Calculated properties

CuBiCsF₆ (P1)
functional: r²SCAN
V/N: 19.5 Å^3/atom

ScZrFeIr (F-43m)
functional: r²SCAN+SOC
anisotropy constant K: -10.7 MJ/m³

AgMgBeAlTe4 (I-4), face: (1 0 2)
functional: a search for surface states (r²SCAN+rVV10)
calculated energy range of the band gap covered by surface states: 0.56 eV
calculated in-gap extent of occupied surface states above the bulk VBM: 0.09 eV
calculated intrusion of empty surface bands into the bulk gap: 0.48 eV

H₅NBr₂ (Imm2), at 4 GPa
functional: DFT-LDA
lowest optical phonon frequency at Γ (imaginary shown as negative): 86.83 cm⁻¹

LiRbF₃ (P2₁/c)
functional: r²SCAN
mean Bader atomic volume of rubidium: 24.3 Å³
mean Bader atomic volume of lithium: 3.0 Å³
mean Bader atomic volume of fluorine: 15.0 Å³

MgAg₅S₄ (Immm)
functional: r²SCAN
hyperbolic bandwidth: 0.23 eV
average interband ε₂ between 800 and 2500 nm: 4.5

CsEr5S8 (C2/m)
functional: HSE
remark: 4f levels left out
calculated smallest direct gap: 3.16 eV

Pt₂NiLa₃ (Pnma)
functional: r²SCAN
worst-axis resistivity scaling figure of merit ρ_0 × λ: 52.0 ×10⁻¹⁶ Ω m²

IrAgTe₂ (R3̄m)
functional: r²SCAN+rVV10
band gap pressure coefficient: -28.0 meV/GPa
calculated slope of E_g versus the natural logarithm of volume: 2.11 eV
calculated derivative of the smallest direct gap with respect to ln V: 0.65 eV
B: 75.5 GPa

WNbSi₄ (C2/m)
functional: r²SCAN
mean Bader atomic volume of niobium: 13.2 Å³
mean Bader atomic volume of tungsten: 15.6 Å³
mean Bader atomic volume of silicon: 13.8 Å³

alpha-zinc phosphide, temperature: 300
functional: Boltzmann equation in r²SCAN
mean relative phonon linewidth at 300 K (BTE, r2SCAN): 10.31 %

CuPtCaSi₂ (I4̄m2)
functional: r²SCAN
volume-normalized absorption cross section of a small nanosphere in water (400–700 nm): 26 μm²/μm³
volume-normalized absorption cross section of a small nanosphere in water (700–1350 nm): 6.2 μm²/μm³